We ran r2SCAN on Ti4NbIr [C2/m] and found that its elastic constant C44 is 66.2 GPa, its elastic constant C55 is 55.1 GPa, its elastic constant C66 is 62.5 GPa, its elastic constant C15 is 3.6 GPa, its elastic constant C25 is 1.9 GPa and its elastic constant C35 is -3.1 GPa.

When Ag1 F6 Zn1 [R-3] is calculated with r2SCAN, the elastic constant C15 is -1.1 GPa.

When Se8 Ti5 [C2/m] is calculated with r2SCAN, the elastic constant C11 is 105 GPa, the elastic constant C12 is 35.8 GPa, the elastic constant C13 is 33.7 GPa, the elastic constant C22 is 116 GPa, the elastic constant C23 is 26.9 GPa and the elastic constant C33 is 127 GPa.

We ran r2SCAN+rVV10 on In2 S3 Sn2 [C2/c] and found that its elastic constant C11 is 39.2 GPa, its elastic constant C12 is 16.1 GPa, its elastic constant C13 is 22.8 GPa, its elastic constant C22 is 38.4 GPa, its elastic constant C23 is 23.6 GPa and its elastic constant C33 is 68.8 GPa.